First-principles data

Calculations on the Ge₀.₅₉₃₇₅Si₀.₄₀₆₂₅–Ge₀.₈₇₅Si₀.₁₂₅ heterointerface, (001) orientation, at the in-plane lattice constant of Ge with HSE06 + SOC yield a conduction band offset of the second layer with respect to the first layer of 0.261 eV, a valence band offset of the first layer with respect to the second layer of -0.160 eV, a theoretical bandgap of the first layer of 0.710 eV and a theoretical bandgap of the second layer of 0.811 eV. Calculations on the β-Ga₁.₇₅Al₀.₂₅O₃–β-Ga₀.₇₅Al₁.₂₅O₃ heterointerface, (010) orientation, at the in-plane lattice constant of β-Al₀.₅Ga₁.₅O₃ with a dielectric-dependent hybrid + SOC yield a conduction band offset of the second layer with respect to the first layer of 1.06 eV, a theoretical bandgap of the first layer of 5.38 eV and a theoretical bandgap of the second layer of 6.53 eV. Calculations on GaSb/Cd0.4375Mg0.5625Se on GaSb(110) with HSE06 + SOC (remark: this method failed a lab check: barrier for electrons) yield a conduction band offset of the second layer with respect to the first layer of -0.252 eV.